Calculated properties

[r2SCAN] AuNi₃La₄ in Pmm2, orthorhombic: average Bader charge of La = 1.22 e, average Bader charge of Ni = -1.13 e, average Bader charge of Au = -1.50 e
[r2SCAN] InPt₆Ba₂As in R-3m, rhombohedral: average Bader charge of Ba = 1.40 e, average Bader charge of Pt = -0.61 e, average Bader charge of In = 0.74 e, average Bader charge of As = 0.15 e